PET-OMAD-S (machine-learned potential) predicts that a Ga$_\text{Si}$ center (site 2 of 2) in BaSi$_{2}$ (barium disilicide) in #12 (1/16 substitution) has a ΔE$_{sub}$ of -0.2 eV. MACE-MPA-0 (machine-learned potential) predicts that a Ni$_\text{Pt}$ center in CaLaPt$_{4}$ in #216 (1/16 substitution) has a ΔE$_{sub}$ of 0.8 eV. r2SCAN gives a W$_\text{Nb}$ center (12-fold site) in Nb$_{5}$Se$_{4}$ in #87 (1/15 substitution) a ΔE$_{sub}$ of 1.3 eV. MACE-MPA-0 (machine-learned potential) gives a S$_\text{N}$ center in K$_{3}$N (potassium nitride) in #193 (1/6 substitution) a ΔE$_{sub}$ of -4.3 eV. mBEEF gives a Hf$_\text{Ca}$ center in CaAg$_{2}$ in #74 (1/8 substitution) (remark: doubtful: it includes the strain energy of another functional's geometry) a ΔE$_{sub}$ of 2.3 eV. TPSS gives a Cl$_\text{Te}$ center (next to 1 Cd and 3 Zn) in Cd$_{3}$HgZn$_{2}$Te$_{6}$ in #6 (1/12 substitution) (remark: doubtful: it includes the strain energy of another functional's geometry) a ΔE$_{sub}$ of 0.5 eV. HSE06 gives an In$_\text{Au}$ center (5-fold site) in YAu$_{2}$Al$_{4}$Si in #129 (1/8 substitution) a ΔE$_{sub}$ of 2.6 eV. PBEsol predicts that a Se$_\text{Cl}$ center in Ag$_{2}$ClF$_{2}$ in #70 (1/6 substitution) has a ΔE$_{sub}$ of 0.9 eV. HSE06 predicts that a Hg$_\text{Al}$ center (6-fold site) in Nb$_{6}$Al$_{7}$ in #166 (1/28 substitution) has a ΔE$_{sub}$ of 0.5 eV. r2SCAN gives an O$_\text{P}$ center (site 2 of 3) in GaAl$_{5}$P$_{6}$ in #157 (1/18 substitution) a ΔE$_{sub}$ of -0.9 eV. PET-OMAD-S (machine-learned potential) gives In substituting for Al (site 1 of 6) in Al2AsSb in Pm (1 in 12) a ΔE$_{sub}$ of 0.4 eV. PBEsol predicts that an In$_\text{Sn}$ center in Pd$_{2}$Sn in #62 (1/8 substitution) has a ΔE$_{sub}$ of 0.0 eV. MACE-MPA-0+D3(BJ) (machine-learned potential) predicts that an I$_\text{Te}$ center in tetradymite (Bi$_{2}$Te$_{2}$S) (1/14 substitution) has a ΔE$_{sub}$ of -0.5 eV. HSE06 gives an Al$_\text{Zn}$ center in BeZn$_{3}$S$_{4}$ in #215 (1/12 substitution) (remark: doubtful: it includes the strain energy of another functional's geometry) a ΔE$_{sub}$ of 1.8 eV. PET-OMat-S (machine-learned potential) predicts that a Te$_\text{Se}$ center (site 3 of 4) in a sheet of PtSSe (1/12 substitution) has a ΔE$_{sub}$ of 0.1 eV. PET-MAD-S 1.6 (machine-learned potential) gives a Ge$_\text{Bi}$ center in Mg$_{3}$Rh$_{3}$Bi in #166 (1/4 substitution) a ΔE$_{sub}$ of -0.9 eV.